Computed values

chalcopyrite MgSiAs2 (space group I-42d)
functional: PBEsol
unit cell volume: 372.8 Å³
number of formula units Z: 4
volume per atom: 23.30 Å³

cubic PbZn2O4 (space group Fd-3m)
functional: PBEsol
unit cell volume (56 atoms): 682.7 Å³

monoclinic NbTaO5 (space group P2/m)
functional: PET-OMAD-S+D3(BJ) (machine-learned potential)
unit cell volume (Z = 2): 169.4 Å³
volume per atom: 12.10 Å³

orthorhombic Pb2AsNbO6 (space group Pmm2)
functional: PBEsol
unit cell volume (10 atoms): 144.0 Å³
volume per atom: 14.40 Å³

monoclinic TiBe4N4 (space group P2/c)
functional: r2SCAN
unit cell volume (Z = 2): 141.7 Å³

triclinic Ta4YbGe4 (space group P-1)
functional: r2SCAN
unit cell volume (Z = 2): 311.4 Å³

monoclinic Al6Pt (space group C2/m)
functional: r2SCAN
unit cell volume (14 atoms): 215.6 Å³

cubic SnCo6Eu12 (space group Im-3)
functional: PBE+U
unit cell volume (38 atoms): 1145 Å³

monoclinic V2MgCuO6 (space group P2/c)
functional: r²SCAN+U
unit cell volume: 435.2 Å³
number of atoms in the cell: 40
volume per atom: 10.88 Å³

β-Sn
functional: r2SCAN
unit cell volume (4 atoms): 110.4 Å³
volume per atom: 27.60 Å³

hexagonal Rh3Ho5 (space group P63/mcm)
functional: r2SCAN
unit cell volume (16 atoms): 360.2 Å³

monoclinic CuHf2 (space group C2/m)
functional: r2SCAN
unit cell volume: 225.0 Å³
number of formula units Z: 4